Simulation summary

Q: What does r2SCAN+U+rVV10 give for Cl<sub>4</sub>CsI<sub>3</sub>Mo<sub>3</sub> (P-31c)?
A: The ΔE<sub>f</sub> is -0.83 eV per atom.

Task: estimate the r2SCAN+rVV10 result for WC-type ruthenium monoboride (remark: doubtful: it includes the strain energy of another functional's geometry).
Answer: ΔE<sub>f</sub> -0.36 eV per atom

Q: What does HSE06 give for CuHfN<sub>2</sub> (P3m1)?
A: The ΔE<sub>f</sub> is -0.50 eV per atom.

Task: estimate the r2SCAN result for BeFeY (Pnma).
Answer: ΔE<sub>f</sub> 0.07 eV per atom

Q: What does r2SCAN give for AsCuMnNaTe (P3m1)?
A: The ΔE<sub>f</sub> is -0.48 eV per atom.

Q: What does SevenNet-l3i5 (machine-learned potential) give for ScTaY (I4mm)?
A: The ΔE<sub>f</sub> is 0.27 eV per atom.

Experiment gives ZnSe (F-43m) a formation enthalpy of -163 kJ/mol (298 K).
Q: What does PBEsol give for zinc-blende ZnSe?
A: The ΔE<sub>f</sub> is -0.67 eV per atom.

Task: estimate the r2SCAN result for N<sub>2</sub>OZr<sub>2</sub> (C2/m) (remark: doubtful: two programs disagree under PBEsol).
Answer: ΔE<sub>f</sub> -2.33 eV per atom